Computed values

With r2SCAN, we obtain for Zr5InPb3 (P63/mcm) a modulus of rigidity (G) of 61.0 GPa, an E-modulus of 153 GPa, a Poisson coefficient of 0.25, a ρ_calc of 9.59 g/cm³, a bulk modulus B of 104 GPa and a universal anisotropy index A^U of 0.06.
With r2SCAN+rVV10, we obtain for C4H12Cl4FeP (P63mc) a modulus of rigidity (G) of 4.9 GPa, an E-modulus of 12.3 GPa, a Poisson coefficient of 0.26, a ρ_calc of 1.64 g/cm³, a bulk modulus B of 8.6 GPa and a universal anisotropy index A^U of 0.07.
Calculations on Ti6CrSb2 (P-62m) with r2SCAN yield a modulus of rigidity (G) of 56.0 GPa, an E-modulus of 143 GPa, a Poisson coefficient of 0.28, a ρ_calc of 6.03 g/cm³, a bulk modulus B of 106 GPa and a universal anisotropy index A^U of 0.57.
With r2SCAN+rVV10, we obtain for Ba2MgPd3Sb4 (P-4m2) a modulus of rigidity (G) of 29.1 GPa, an E-modulus of 76.8 GPa, a Poisson coefficient of 0.32, a ρ_calc of 7.33 g/cm³, a bulk modulus B of 71.6 GPa and a universal anisotropy index A^U of 0.10.
With r2SCAN, we obtain for SrAs2O6 (P63/mcm) a modulus of rigidity (G) of 62.5 GPa, an E-modulus of 161 GPa, a Poisson coefficient of 0.29, a ρ_calc of 4.94 g/cm³, a bulk modulus B of 117 GPa and a universal anisotropy index A^U of 0.82.
Calculations on AgAl5S8 (P-4) with r2SCAN yield a modulus of rigidity (G) of 26 GPa and an E-modulus of 66 GPa.
Calculations on MgNiRuSn (F-43m) with r2SCAN yield a modulus of rigidity (G) of 63.0 GPa, an E-modulus of 166 GPa, a Poisson coefficient of 0.32, a ρ_calc of 8.43 g/cm³, a bulk modulus B of 153 GPa and a universal anisotropy index A^U of 1.4.
Calculations on Y4Rh2Au (R-3m) with r2SCAN yield a modulus of rigidity (G) of 29.8 GPa, an E-modulus of 80.1 GPa, a Poisson coefficient of 0.35, a ρ_calc of 7.69 g/cm³, a bulk modulus B of 87.1 GPa and a universal anisotropy index A^U of 1.2.